1. Pd7PtAg4 (space group P-1): r2SCAN energy above the convex hull 29 meV per atom, cohesive energy (E_coh) 3.85 eV per atom, DOS at the Fermi level 0.95 per eV per atom, bare Sommerfeld coefficient 26.8 mJ/(mol K²), ρ 12.11 g/cc, DFT+SOC formation energy -0.034 eV per atom
2. Sc3Zn3Al2 (space group Cmcm): r2SCAN energy above the convex hull 55 meV per atom, cohesive energy (E_coh) 3.37 eV per atom, DOS at the Fermi level 0.64 per eV per atom, bare Sommerfeld coefficient 12.00 mJ/(mol K²), ρ 4.36 g/cc
3. Cr2IrC (space group P6_3/mmc): r2SCAN energy above the convex hull 63 meV per atom, cohesive energy (E_coh) 5.49 eV per atom, DOS at the Fermi level 0.66 per eV per atom, bare Sommerfeld coefficient 6.20 mJ/(mol K²), ρ 11.58 g/cc, DFT+SOC formation energy -0.067 eV per atom
4. Mn2Co (space group Imma): r2SCAN energy above the convex hull 120 meV per atom, cohesive energy (E_coh) 3.83 eV per atom, DOS at the Fermi level 0.49 per eV per atom, bare Sommerfeld coefficient 3.45 mJ/(mol K²), ρ 7.43 g/cc
5. Li3AmSb2 (space group P-3m1): r2SCAN energy above the convex hull 1 meV per atom, cohesive energy (E_coh) 2.88 eV per atom, DOS at the Fermi level 0.52 per eV per atom, bare Sommerfeld coefficient 7.32 mJ/(mol K²), ρ 6.29 g/cc, DFT+SOC formation energy -0.874 eV per atom
6. Zn7Al5 (space group C2/m): r2SCAN energy above the convex hull 101 meV per atom, cohesive energy (E_coh) 2.25 eV per atom, DOS at the Fermi level 0.31 per eV per atom, bare Sommerfeld coefficient 8.6 mJ/(mol K²), ρ 5.14 g/cc
7. Zr4AlSnN2 (space group P-6m2): r2SCAN energy above the convex hull 91 meV per atom, cohesive energy (E_coh) 6.11 eV per atom, DOS at the Fermi level 0.38 per eV per atom, bare Sommerfeld coefficient 7.12 mJ/(mol K²), ρ 6.65 g/cc, DFT+SOC formation energy -1.208 eV per atom
8. Sc6Si2BiSe3 (space group C2/m): r2SCAN energy above the convex hull 57 meV per atom, cohesive energy (E_coh) 4.93 eV per atom, DOS at the Fermi level 0.24 per eV per atom, bare Sommerfeld coefficient 6.7 mJ/(mol K²), ρ 4.91 g/cc, DFT+SOC formation energy -1.313 eV per atom
9. Ca2PuHfN4 (space group P2/m): r2SCAN energy above the convex hull 18 meV per atom, cohesive energy (E_coh) 5.73 eV per atom, DOS at the Fermi level 0.005 per eV per atom, bare Sommerfeld coefficient 0.088 mJ/(mol K²), ρ 8.28 g/cc, DFT+SOC formation energy -1.633 eV per atom
10. Hf5Co6Zn (space group Immm): r2SCAN energy above the convex hull 10 meV per atom, cohesive energy (E_coh) 5.48 eV per atom, DOS at the Fermi level 0.32 per eV per atom, bare Sommerfeld coefficient 9.0 mJ/(mol K²), ρ 12 g/cc, DFT+SOC formation energy -0.357 eV per atom
11. MgIr2Al (space group Fm-3m): r2SCAN energy above the convex hull 6 meV per atom, cohesive energy (E_coh) 5.65 eV per atom, DOS at the Fermi level 0.23 per eV per atom, bare Sommerfeld coefficient 2.20 mJ/(mol K²), ρ 13.02 g/cc, DFT+SOC formation energy -0.735 eV per atom
12. MgZnGa6 (space group P4/mmm): r2SCAN energy above the convex hull 113 meV per atom, cohesive energy (E_coh) 2.48 eV per atom, DOS at the Fermi level 0.31 per eV per atom, bare Sommerfeld coefficient 5.84 mJ/(mol K²), ρ 6.07 g/cc
13. Ti2Pd8P (space group Immm): r2SCAN energy above the convex hull 41 meV per atom, cohesive energy (E_coh) 4.73 eV per atom, DOS at the Fermi level 0.31 per eV per atom, bare Sommerfeld coefficient 7.9 mJ/(mol K²), ρ 9.85 g/cc
14. V2ZnGa (space group P4/mmm): r2SCAN energy above the convex hull 0.0 meV per atom, cohesive energy (E_coh) 3.69 eV per atom, DOS at the Fermi level 0.33 per eV per atom, bare Sommerfeld coefficient 3.16 mJ/(mol K²), ρ 7.01 g/cc
15. Cs3Na2HgF9 (space group P-3m1): r2SCAN energy above the convex hull 10 meV per atom, cohesive energy (E_coh) 3.21 eV per atom, DOS at the Fermi level 0.61 per eV per atom, bare Sommerfeld coefficient 21.4 mJ/(mol K²), ρ 4.97 g/cc, DFT+SOC formation energy -2.375 eV per atom
16. Sc4Ru7Ge6 (space group Im-3m): r2SCAN energy above the convex hull 12 meV per atom, cohesive energy (E_coh) 5.56 eV per atom, DOS at the Fermi level 0.67 per eV per atom, bare Sommerfeld coefficient 26.7 mJ/(mol K²), ρ 8.24 g/cc